Simulation summary

Task: estimate the DFT-PBE result for ordered MnIrSn0.5Si0.5 in No. 31.
Answer: unit-cell volume (12 atoms) 189.7 Å³

Q: What does r2SCAN+U give for K2Ag4Cr3O12 in Cmcm?
A: The unit-cell volume is 1241 Å³ and the number of formula units Z is 4.

Q: What does DFT-r2SCAN give for Ni2LaSbN in No. 63?
A: The unit-cell volume (Z = 4) is 325.8 Å³ and the volume per atom is 16.29 Å³.

Q: What does DFT-PBEsol give for Fe2Sr3B4C4AsP in No. 41?
A: The unit-cell volume is 798.6 Å³ and the number of formula units Z is 4.

Task: estimate the r2SCAN+D3(BJ) result for Pt2TiS2Se4 in No. 156.
Answer: unit-cell volume 188.7 Å³, number of atoms in the cell 9 and volume per atom 20.96 Å³

Task: estimate the SevenNet-l3i5+D3(BJ) (machine-learned potential) result for InSc3N4 in No. 11.
Answer: unit-cell volume 185.9 Å³, number of formula units Z 2 and volume per atom 11.62 Å³

Task: estimate the r2SCAN+D3(BJ) result for C26H20N2O4S4 in C2/c.
Answer: unit-cell volume 2403 Å³ and number of atoms in the cell 224

Task: estimate the r2SCAN+rVV10 result for AlMnLiF6 in No. 150.
Answer: unit-cell volume (Z = 3) 286.2 Å³

Q: What does rev-vdW-DF2 give for TiHfS3Se in No. 6?
A: The unit-cell volume is 126.7 Å³ and the number of formula units Z is 1.

Task: estimate the r2SCAN+rVV10 result for Ir2Si3S3 in No. 148.
Answer: unit-cell volume (hexagonal axes, 96 atoms) 1624 Å³

Task: estimate the DFT-r2SCAN result for ordered GaSb0.25P0.75 in No. 186.
Answer: unit-cell volume 354.4 Å³, number of atoms in the cell 16 and volume per atom 22.15 Å³

Task: estimate the DFT-PBEsol result for Zr3N2 in No. 166.
Answer: unit-cell volume (hexagonal axes, 15 atoms) 213.0 Å³

Q: What does DFT-PBEsol give for Nb4MoW3B4 in Cm?
A: The unit-cell volume (24 atoms) is 304.6 Å³.

Q: What does r2SCAN+rVV10 give for W3Te2Se4 in No. 156?
A: The unit-cell volume (9 atoms) is 201.6 Å³.

Task: estimate the DFT-r2SCAN result for YCeO2Se in No. 8.
Answer: unit-cell volume 197.7 Å³ and number of atoms in the cell 10

Task: estimate the DFT-r2SCAN result for Bi2Sr2O5 in No. 62.
Answer: unit-cell volume 682.6 Å³, number of formula units Z 4 and volume per atom 18.96 Å³